DFT-r2SCAN run on AlGaP2S8 (C2) finished: volume of the conventional unit cell (24 atoms) = 543.9 Å³
GFN1-xTB (tight binding) run on In2PAs (No. 115) finished: volume of the conventional unit cell = 218.2 Å³, number of formula units Z = 2
r2SCAN+rVV10 run on CdNiF6 (No. 148) finished: volume of the conventional unit cell (hexagonal axes, Z = 3) = 284.6 Å³, volume per atom = 11.86 Å³
SevenNet-l3i5 (machine-learned potential) run on NaTl-type NaIn finished: volume of the conventional unit cell = 420.5 Å³, number of atoms in the cell = 16
PET-OMat-S+D3(BJ) (machine-learned potential) run on SnSi3C4 (No. 215) finished: volume of the conventional unit cell = 92.26 Å³, number of formula units Z = 1
DFT-r2SCAN run on TiTa2W2Mo4 (No. 12) finished: volume of the conventional unit cell (18 atoms) = 290.9 Å³
GFN1-xTB (tight binding) run on titanium dioxide(B) (No. 12) finished: volume of the conventional unit cell = 253.8 Å³, number of formula units Z = 8, volume per atom = 10.58 Å³
DFT-r2SCAN run on Ru3Ni (No. 44) finished: volume of the conventional unit cell (8 atoms) = 102.8 Å³
WC run on Si7Ge9 (No. 156) finished: volume of the conventional unit cell = 345.4 Å³, number of formula units Z = 1, volume per atom = 21.59 Å³
DFT-HSE06 run on VCr2 (No. 227) finished: volume of the conventional unit cell = 289.6 Å³, number of atoms in the cell = 24
PET-OMAD-S (machine-learned potential) run on CuTlSe2 (No. 122) finished: volume of the conventional unit cell (16 atoms) = 401.4 Å³
PET-OMat-S (machine-learned potential) run on Ni5AuSn2 (No. 38) finished: volume of the conventional unit cell = 223.0 Å³, number of atoms in the cell = 16
DFT-PBEsol run on V2Co5Ni (No. 139) finished: volume of the conventional unit cell = 167.7 Å³, number of formula units Z = 2
optB88-vdW run on zinc-blende CdTe (F-43m) finished: volume of the conventional unit cell = 294.3 Å³, number of atoms in the cell = 8
DFT-PBEsol run on VPt3 (No. 59) finished: volume of the conventional unit cell = 114.9 Å³, number of atoms in the cell = 8, volume per atom = 14.37 Å³
DFT-HSE06 run on In3AlAs2Sb2 (No. 156) finished: volume of the conventional unit cell = 241.6 Å³, number of atoms in the cell = 8